Computed values

H|Ge1Si1|H at −3% strain with 3.3×10¹² electrons per cm² was studied in DFT (r2SCAN), where its ΔEg (Stark) equals 61 meV, its VG equals 1.77 V and its capacitance equivalent thickness equals 1.88 nm.
Within DFT (r2SCAN), Br|Si4|Cl at −1% strain with 22×10¹² holes per cm² is found to have a ΔEg (Stark) of -32 meV, a VG of -2.27 V and a capacitance equivalent thickness of 1.41 nm.